{"formula": "Na5VO8S", "sg": "P21", "xc": "DFT-r2SCAN", "heat of formation [eV per atom]": -2.14}
{"formula": "TaTlO3", "sg": "I41md", "xc": "DFT-r2SCAN", "heat of formation [eV per atom]": -2.48}